Computed values

With MACE-MPA-0 (machine-learned potential), we obtain for MnFeAs4 (P2/m, No. 10) a cell volume V of 93.22 Å³ and a number of formula units Z of 1.
With hybrid DFT (HSE06), we obtain for In2Ga5P6Sb (R3m) a unit cell volume (hexagonal axes, 42 atoms) of 967.0 Å³ and a volume per atom of 23.02 Å³.
With DFT (r2SCAN), we obtain for Ti2Os (I4/mmm, No. 139) a unit-cell volume of 91.98 Å³ and a number of formula units Z of 2.
With r2SCAN+U, we obtain for La2CuNiO5 (C2/c, No. 15) a unit cell volume (Z = 4) of 467.6 Å³.
With PET-MAD-S 1.6+D3(BJ) (machine-learned potential), we obtain for ZrSn4S8Se2 (P3m1, No. 156) a unit cell volume of 352.1 Å³ and a number of formula units Z of 1.
With DFT (r2SCAN), we obtain for YZrRe3Os (P-6m2, No. 187) a volume of the unit cell (Z = 2) of 213.0 Å³.
With DFT (r2SCAN), we obtain for WAl3B8 (R-3m, No. 166) a conventional cell volume (hexagonal axes) of 622.1 Å³, a number of formula units Z of 6 and a volume per atom of 8.640 Å³.
With DFT-PBEsol, we obtain for Ag2ScBSe4 (I-4) a unit cell volume (16 atoms) of 359.0 Å³ and a volume per atom of 22.44 Å³.
With r2SCAN+D3(BJ)-ATM, we obtain for Bi2Ge2O7 (C2/m, No. 12) a volume of the conventional unit cell (Z = 2) of 319.8 Å³.
Calculations on TiGeNbTe4 (P-1) with r2SCAN+rVV10 yield a unit cell volume (28 atoms) of 736.4 Å³ and a volume per atom of 26.30 Å³.
With DFT (r2SCAN), we obtain for Ba2SnGeO6 (P4/mmm) a volume of the conventional unit cell of 130.9 Å³ and a number of formula units Z of 1.
With r2SCAN+rVV10, we obtain for CaCe3Se4 (C2/m, No. 12) a volume of the conventional unit cell of 428.3 Å³ and a number of formula units Z of 2.
With hybrid DFT (HSE06), we obtain for HfZr2O (Cmmm, No. 65) a volume of the unit cell of 139.7 Å³ and a number of formula units Z of 2.
Calculations on Ba2LuInO5 (Cm, No. 8) with DFT (r2SCAN) yield a unit-cell volume of 314.4 Å³, a number of formula units Z of 2 and a volume per atom of 17.47 Å³.
With PET-OMat-S (machine-learned potential), we obtain for Pd2Hf3Si4 (C2/m) a cell volume V (18 atoms) of 297.1 Å³ and a volume per atom of 16.51 Å³.
Calculations on TiTaZn (Cmme, No. 67) with DFT (r2SCAN) yield a cell volume V (Z = 4) of 197.8 Å³.
With DFT (r2SCAN), we obtain for Ag7Au8As (I4/mmm) a cell volume V (32 atoms) of 559.7 Å³ and a volume per atom of 17.49 Å³.
Calculations on Al7N2P4As (R3m, No. 160) with MACE-MPA-0 (machine-learned potential) yield a volume of the conventional unit cell (hexagonal axes) of 756.2 Å³ and a number of atoms in the cell of 42.
Calculations on Sn3(PO4)F3 (R3) with DFT-PBE yield a unit-cell volume (hexagonal axes, Z = 3) of 633.6 Å³.
With WC, we obtain for K3OBr (Pm-3m, No. 221) a cell volume of 138.5 Å³ and a number of atoms in the cell of 5.
Calculations on TaTcSi (P-62m, No. 189) with DFT (r2SCAN) yield a volume of the conventional unit cell of 131.6 Å³ and a number of atoms in the cell of 9.
Calculations on Pt8SiGe3 (P4/mmm) with PET-OMAD-S (machine-learned potential) yield a unit cell volume of 193.4 Å³ and a number of formula units Z of 1.
Calculations on CaNi9Rh3Ge2As5 (Pm) with DFT (r2SCAN) yield a unit-cell volume of 282.2 Å³, a number of atoms in the cell of 20 and a volume per atom of 14.11 Å³.
With DFT (LDA), we obtain for HfGe (P63/mmc, No. 194) a volume of the unit cell (4 atoms) of 75.02 Å³ and a volume per atom of 18.76 Å³.
With DFT (r2SCAN), we obtain for EuMgAl3 (F222, No. 22) a unit-cell volume of 447.9 Å³ and a number of formula units Z of 4.
With r2SCAN+rVV10, we obtain for CsTl7(TeO3)4 (P1, No. 1) a conventional cell volume of 502.6 Å³, a number of formula units Z of 1 and a volume per atom of 20.94 Å³.
Calculations on Sr2CaPbO4 (Fmm2, No. 42) with DFT (r2SCAN) yield a unit cell volume (Z = 4) of 532.8 Å³.
Calculations on YBiCoS5 (P21, No. 4) with r2SCAN+rVV10 yield a unit cell volume (Z = 4) of 641.0 Å³ and a volume per atom of 20.03 Å³.
With DFT-PBEsol, we obtain for Pb4Sn2S2TeSe3 (C2, No. 5) (remark: doubtful: it relaxed to a cell whose proportions differ from the given one's by over 8%) a unit cell volume (24 atoms) of 662.0 Å³ and a volume per atom of 27.58 Å³.
With r2SCAN+U, we obtain for TlFeO3 (Pnma, No. 62) a unit-cell volume (Z = 4) of 228.8 Å³.
With DFT (r2SCAN), we obtain for Li3BiBr6 (R3) a conventional cell volume (hexagonal axes) of 802.2 Å³ and a number of formula units Z of 3.
With DFT (r2SCAN), we obtain for In3GaNAs3 (P3m1, No. 156) a unit cell volume of 188.6 Å³ and a number of atoms in the cell of 8.